DFT results

Task: estimate the r2SCAN+rVV10 result for C₁₂H₆N₄O₂Zn [Pc].
Answer: elastic modulus c46 -11.3 GPa

Q: What does r2SCAN+U give for Ni2Fe3Ti(PO4)6 [R3]?
A: The elastic modulus c11 is 235 GPa, the elastic modulus c12 is 110 GPa, the elastic modulus c13 is 79.8 GPa, the elastic modulus c33 is 193 GPa, the elastic modulus c44 is 45.8 GPa and the elastic modulus c14 is 0.9 GPa.

Task: estimate the r2SCAN+rVV10 result for La6Sb3P2Te [C2/m].
Answer: elastic modulus c11 147 GPa, elastic modulus c12 22.3 GPa, elastic modulus c13 25.4 GPa, elastic modulus c22 111 GPa, elastic modulus c23 59.7 GPa and elastic modulus c33 108 GPa

Q: What does r2SCAN give for SrLaIr₂Ge₄ [Amm2]?
A: The elastic modulus c11 is 151 GPa, the elastic modulus c12 is 65.1 GPa, the elastic modulus c13 is 92.8 GPa, the elastic modulus c22 is 149 GPa, the elastic modulus c23 is 66.4 GPa and the elastic modulus c33 is 186 GPa.

Task: estimate the r2SCAN+rVV10 result for RbSb [P2₁/c].
Answer: elastic modulus c46 -1.3 GPa

Task: estimate the r2SCAN+rVV10 result for calcium perrhenate [P-3m1].
Answer: elastic modulus c11 87.5 GPa, elastic modulus c12 28.3 GPa, elastic modulus c13 18.8 GPa, elastic modulus c33 20.7 GPa, elastic modulus c44 26.4 GPa and elastic modulus c14 -21.5 GPa

Task: estimate the r2SCAN result for CaAuZn₁₁ [C2/m].
Answer: elastic modulus c44 59.9 GPa, elastic modulus c55 38.1 GPa, elastic modulus c66 33.6 GPa, elastic modulus c15 0.5 GPa, elastic modulus c25 3.9 GPa and elastic modulus c35 1.7 GPa

Q: What does r2SCAN give for NbPtGe [Pnma]?
A: The elastic modulus c11 is 271 GPa, the elastic modulus c12 is 187 GPa, the elastic modulus c13 is 125 GPa, the elastic modulus c22 is 269 GPa, the elastic modulus c23 is 186 GPa and the elastic modulus c33 is 310 GPa.

Task: estimate the r2SCAN result for SrPdTeO₆ [P312].
Answer: elastic modulus c11 221 GPa, elastic modulus c12 107 GPa, elastic modulus c13 61.7 GPa, elastic modulus c33 116 GPa, elastic modulus c44 44.0 GPa and elastic modulus c15 -14.0 GPa

Q: What does r2SCAN+rVV10 give for C₁₈H₃₀O₂₄Zn₃ [C2]?
A: The elastic modulus c44 is 14.8 GPa, the elastic modulus c55 is 15.5 GPa, the elastic modulus c66 is 30.9 GPa, the elastic modulus c15 is 12.4 GPa, the elastic modulus c25 is 12.5 GPa and the elastic modulus c35 is 6.3 GPa.

Q: What does r2SCAN give for Ca₂MgRh₄P₃ [P-4m2]?
A: The elastic modulus c11 is 199 GPa, the elastic modulus c12 is 96.5 GPa, the elastic modulus c13 is 108 GPa, the elastic modulus c33 is 199 GPa, the elastic modulus c44 is 55.5 GPa and the elastic modulus c66 is 77.9 GPa.

Task: estimate the r2SCAN+U and HSE06 result for lithium titanium pyrophosphate [P2₁].
Answer: elastic modulus c44 61.2 GPa, elastic modulus c55 38.0 GPa, elastic modulus c66 61.3 GPa, elastic modulus c15 -24.1 GPa, elastic modulus c25 -27.2 GPa and elastic modulus c35 -24.0 GPa

Task: estimate the r2SCAN result for SrCaZn₂ [R3m].
Answer: elastic modulus c11 51.3 GPa, elastic modulus c12 19.2 GPa, elastic modulus c13 13.2 GPa, elastic modulus c33 23.5 GPa, elastic modulus c44 8.1 GPa and elastic modulus c14 4.2 GPa

Q: What does r2SCAN give for Rb₂Be(SO₄)₂·2H₂O [P2₁/c]?
A: The elastic modulus c46 is 1.2 GPa.

Q: What does r2SCAN give for Mg₂CrPt₉ [P4/mmm]?
A: The elastic modulus c11 is 302 GPa, the elastic modulus c12 is 166 GPa, the elastic modulus c13 is 171 GPa, the elastic modulus c33 is 299 GPa, the elastic modulus c44 is 114 GPa and the elastic modulus c66 is 105 GPa.

Q: What does r2SCAN give for La₂Ru₅Si₄ [Fmmm]?
A: The elastic modulus c44 is 85.3 GPa, the elastic modulus c55 is 87.0 GPa and the elastic modulus c66 is 81.9 GPa.

Q: What does r2SCAN give for CaRhIn [Pnma]?
A: The elastic modulus c44 is 33.8 GPa, the elastic modulus c55 is 25.2 GPa and the elastic modulus c66 is 25.2 GPa.

Q: What does r2SCAN give for BiZn₂ScO₆ [R3]?
A: The elastic modulus c15 is 3.0 GPa.

Q: What does r2SCAN give for potassium heptafluoroniobate [P2₁/c]?
A: The elastic modulus c44 is 14.8 GPa, the elastic modulus c55 is 17.1 GPa, the elastic modulus c66 is 16.4 GPa, the elastic modulus c15 is -2.1 GPa, the elastic modulus c25 is -0.9 GPa and the elastic modulus c35 is 1.5 GPa.

Q: What does r2SCAN+rVV10 give for C11H12ClN3O [P-1]?
A: The elastic modulus c24 is 3.9 GPa, the elastic modulus c25 is -2.7 GPa, the elastic modulus c26 is 2.8 GPa, the elastic modulus c34 is 2.3 GPa, the elastic modulus c35 is -9.5 GPa and the elastic modulus c36 is -0.6 GPa.

Task: estimate the r2SCAN result for SrNi2Zn [R-3m].
Answer: elastic modulus c11 170 GPa, elastic modulus c12 64.7 GPa, elastic modulus c13 20.7 GPa, elastic modulus c33 108 GPa, elastic modulus c44 13.2 GPa and elastic modulus c14 2.0 GPa

Task: estimate the r2SCAN result for CoIr₃ [P-6m2].
Answer: elastic modulus c11 598 GPa, elastic modulus c12 206 GPa, elastic modulus c13 194 GPa, elastic modulus c33 559 GPa and elastic modulus c44 113 GPa

Q: What does r2SCAN+rVV10 give for RbCdBr3 [Pnma]?
A: The elastic modulus c11 is 28.4 GPa, the elastic modulus c12 is 17.2 GPa, the elastic modulus c13 is 17.0 GPa, the elastic modulus c22 is 39.2 GPa, the elastic modulus c23 is 16.1 GPa and the elastic modulus c33 is 34.7 GPa.

Q: What does r2SCAN give for MnFeS₃ [P2₁/m]?
A: The elastic modulus c46 is -3.5 GPa.